DFT results

| crystal | symmetry | case | method | remark | surface energy per unit area [J m-2] | observed |
|---|---|---|---|---|---|---|
| monoclinic bismuth disulfide | C2/m, monoclinic | (20-3) surface plane | r2SCAN+rVV10 | may be polar | 0.56 | - |
| orthorhombic Ag2BiF5 | Pnma, orthorhombic | (210) surface plane | r²SCAN | - | 0.35 | - |
| cubic Sr6TaO8 | Fm-3m, cubic | (110) surface plane, terminated by half a layer of Sr over 2 O | r²SCAN | - | 0.62 | - |
| MnFe4Ga | P-1 | (10-3) surface | r²SCAN | - | 2.01 | - |
| Ni12B3P | Pm | (101) surface, no spin | GGA-PBEsol | - | 2.39 | - |
| tetragonal HfVGe | P4/nmm, tetragonal | (110) surface plane | GGA-PBEsol | - | 2.40 | - |
| tetragonal ZrW4Mo5 | P4/mmm, tetragonal | (101) surface plane, thickness t = 6.2 Å | EAM (force field) | - | 2.66 | - |
| niningerite (magnesium monosulfide) | - | (100) surface plane | r2SCAN+rVV10 | - | 0.63 | - |
| CdSeS | P213 | (302) surface | r2SCAN+rVV10 | - | 0.57 | - |
| monoclinic SrMo2O4(AsO4)2 | P21/c, monoclinic | (010) surface plane | r²SCAN | - | 0.36 | - |
| tetragonal Sc3MgRh2 | P4/mmm, tetragonal | (100) surface plane, terminated by half a layer of Sc over MgRh2 | r²SCAN | - | 1.51 | - |
| Ti3ON3 | I-43m | (310) surface | r²SCAN | - | 1.39 | - |
| orthorhombic Sr2Fe3O3Se2 | Pbam, orthorhombic | (010) surface plane, terminated by Se over Sr | r²SCAN | - | 0.74 | - |
| cubic magnesium dioxide | Pa-3, cubic | (100) surface plane | r²SCAN | - | 1.04 | - |
| orthorhombic W5Ag3 | Immm, orthorhombic | (100) surface plane, thickness t = 5.0 Å | EAM (force field) | doubtful: the cell's symmetry or starting geometry may have kept it from a lower structure | 2.12 | - |
| monoclinic zirconium(IV) oxide | - | (110) surface plane, thickness t = 3.6 Å | rigid-ion Morse (force field) | - | 2.19 | ZrO2 (monoclinic, P21/c): mean surface energy = 1.9 J/m² (surface enthalpy, derived from calorimetric data) |
| orthorhombic AgB3O5 | Pna21, orthorhombic | (201) surface plane | r²SCAN | may be polar | 0.92 | - |
| chalcopyrite ZnGeSb2 | I-42d | (110) surface | r2SCAN+D4 | - | 0.67 | - |
| orthorhombic Sr3Ga2O6 | Cmc21, orthorhombic | (010) surface plane | r²SCAN | - | 0.91 | - |
| hexagonal Cs3Cr2Br9 | P63/mmc, hexagonal | (10-11) surface plane, terminated by Br over Cs | r2SCAN+U+rVV10 | - | 0.24 | - |
| orthorhombic LaRu2RhB2 | Cmmm, orthorhombic | (001) surface plane, terminated by half a layer of LaB2 over Ru2Rh | r²SCAN | - | 2.14 | - |
| ZnMnO2 | Pmn21 | (110) surface | r²SCAN | - | 1.06 | - |
| cubic nickel beryllide | P213, cubic | (210) surface plane, without spin polarization | r²SCAN | - | 2.40 | - |
| CrVO4-type iron orthovanadate | - | (010) surface plane, terminated by half a layer of Fe over 2 O | r2SCAN+U | - | 0.63 | - |